Simulation summary

PtCuAl [P3m1]
functional: EAM (force field)
remark: doubtful: it relaxed to a cell whose proportions differ from the given one's by over 8%
unit cell volume: 41.96 Å³
number of atoms in the cell: 3

Ta₄NiP [P4/mcc]
functional: GGA-PBEsol
unit cell volume: 182.2 Å³
number of formula units Z: 2
volume per atom: 15.19 Å³

Na₄SnSe₄ [P-42₁c]
functional: r²SCAN
unit cell volume (18 atoms): 486.5 Å³
volume per atom: 27.03 Å³

Tb3ZrS6 [Pnnm]
functional: r²SCAN
unit cell volume: 845.2 Å³
number of atoms in the cell: 40

ZnAl₂O₄ spinel [Fd-3m]
functional: vdW-DF
unit cell volume: 564.5 Å³
number of atoms in the cell: 56

CoAg [P-6m2]
functional: PET-OMat-S (machine-learned potential)
unit cell volume (2 atoms): 29.10 Å³

Hf₂N₂O [I4/mmm]
functional: r²SCAN
remark: doubtful
unit cell volume: 172.9 Å³
number of formula units Z: 2
volume per atom: 17.29 Å³

CsRbNa₂Cd₂O₄ [C2]
functional: GGA-PBEsol
unit cell volume: 368.4 Å³
number of formula units Z: 2

beta-Ti3Au [Pm-3n]
functional: vdW-DF-C09
unit cell volume: 128.7 Å³
number of formula units Z: 2
volume per atom: 16.09 Å³

RuOsTe₄ [P2/m]
functional: PET-OMAD-S (machine-learned potential)
unit cell volume: 137.3 Å³
number of atoms in the cell: 6

KRbLaYTeS₃ [Pm]
functional: r²SCAN
unit cell volume: 248.1 Å³
number of atoms in the cell: 8

Sc₂PtIn [Fm-3m]
functional: r²SCAN
unit cell volume (16 atoms): 317.1 Å³
volume per atom: 19.82 Å³

Gd₃FeIn [Pm-3m]
functional: GGA-PBEsol
unit cell volume (Z = 1): 128.6 Å³

GeSiN₂O [Cm]
functional: GGA-PBE
unit cell volume (Z = 4): 261.8 Å³

La₅YAu₄Ag₂ [I4mm]
functional: GGA-PBEsol
unit cell volume (24 atoms): 608.8 Å³

MgIrAs2Se6 [P21]
functional: r2SCAN+rVV10
unit cell volume (80 atoms): 1862 Å³

Nd₂O₃ [Cmc2₁]
functional: r²SCAN
unit cell volume: 317.0 Å³
number of atoms in the cell: 20

Al₃B [P-3m1]
functional: r²SCAN
unit cell volume: 434.2 Å³
number of atoms in the cell: 32

K₂BiOF₅ [I4mm]
functional: HSE
unit cell volume: 357.1 Å³
number of formula units Z: 2

MoIr₃ [P6₃/mmc]
functional: GGA-PBEsol
unit cell volume (Z = 2): 113.7 Å³

VAs [P63/mmc]
functional: PET-OMAD-S (machine-learned potential)
unit cell volume (Z = 2): 58.74 Å³

Cd₂Hg₂SeSTe₂ [Pmm2]
functional: GGA-PBEsol
unit cell volume: 242.8 Å³
number of formula units Z: 1
volume per atom: 30.35 Å³

Pb₃MoO₆ [R-3]
functional: r²SCAN
unit cell volume (hexagonal axes, 60 atoms): 984.8 Å³

ScAgCuIn [F-43m]
functional: PET-OMat-S (machine-learned potential)
unit cell volume (16 atoms): 289.9 Å³